With HSEsol, we obtain for La3SbSe3 (C2, no. 5) a magnetic moment of 0.00 μB per atom.
With r2SCAN meta-GGA, we obtain for TiZrN2 (P-6m2, no. 187) (using the HfZrN2 cell parameters) a calculated E_gap of 0.00 eV.
Calculations on LaRu2Ge2 (I4/mmm, no. 139) with r2SCAN meta-GGA yield a calculated E_gap of 0.00 eV.
Calculations on rhombohedral LaAlO3 with derived from the RPA on the volume (on PBEsol's orbitals) yield a density (RPA) of 6.47 g/cc. Experiment gives it a density of 6.532 g/cm³ (perovskite, from unit-cell volume).